FeCr2O4 in I41/amd
functional: r2SCAN+U+rVV10
formation energy: -2.17 eV/atom
measured: FeCr2O4 (Fd-3m): formation enthalpy -1461.5 kJ/mol (298 K)

CaTi2Pt2 in I4/mmm
functional: r²SCAN
formation energy: -0.89 eV/atom

RhIrO₄ in Cmmm
functional: r²SCAN
formation energy: -0.98 eV/atom

hexagonal tetraphosphorus decaoxide, on the r2SCAN+rVV10 structure
functional: RPA
formation energy: -2.05 eV/atom
measured: formation enthalpy -713.2 kcal/mol, or -2.209 eV/atom (hexagonal (H form), 298 K)

Ca₅Nb₃₅C₃₉ in P4/m
functional: LDA
formation energy: -0.49 eV/atom

LaMg₂Zn₂ in I4/mmm
functional: MS2
remark: doubtful: it includes the strain energy of another functional's geometry
formation energy: -0.21 eV/atom

Sc₄V₂Al₃C₃ in C2/c
functional: r²SCAN
formation energy: -0.57 eV/atom

Mg2TiO4 in P4122
functional: r²SCAN
formation energy: -3.18 eV/atom
measured: Mg2TiO4 (Fd-3m): formation enthalpy -2164 kJ/mol, or -3.2046 eV/atom (298 K)

TbHoCl₃ in C2/m
functional: r2SCAN+rVV10
formation energy: -2.24 eV/atom

NbCoAs₂ in Pnma
functional: r²SCAN
formation energy: -0.47 eV/atom

BeMg₃Te₄ in P4̄3m
functional: MACE-MPA-0 (machine-learned potential)
formation energy: -0.74 eV/atom

GaAl4N2P3 in R3m
functional: HSE
remark: doubtful: it includes the strain energy of another functional's geometry
formation energy: -0.60 eV/atom

SrCu4As2 in R-3m
functional: r²SCAN
formation energy: -0.41 eV/atom

Sm₂RhAg in Fm3̄m
functional: r²SCAN
formation energy: -0.53 eV/atom

Co₂IrBi in P2₁/m
functional: r2SCAN+rVV10
formation energy: 0.26 eV/atom

InGa3Al2P6 in C222
functional: vdW-DF3-opt1
remark: doubtful: it includes the strain energy of another functional's geometry
formation energy: -0.44 eV/atom

Mg₂Hg₅Se₂Te₅ in R3m
functional: GGA-PBEsol
formation energy: -0.39 eV/atom

Ba3SrAg4 in Pm
functional: r²SCAN
formation energy: -0.27 eV/atom

Pd₂AgSn₈ in C2/m
functional: r²SCAN
formation energy: -0.05 eV/atom

YZrPt in P4/nmm
functional: rSCAN
formation energy: -0.92 eV/atom

Zr2TiAl in P4/mmm
functional: r²SCAN
formation energy: -0.28 eV/atom

PdCrO₂ in R3̄m
functional: SCAN
formation energy: -1.76 eV/atom

Ti₂PSe₂ in R3̄m
functional: LDA
remark: doubtful: it includes the strain energy of another functional's geometry
formation energy: -1.24 eV/atom

ordered Mn₂Pd₄Mg₀.₅Zn₀.₅Bi in C2/m
functional: HSE
formation energy: -0.64 eV/atom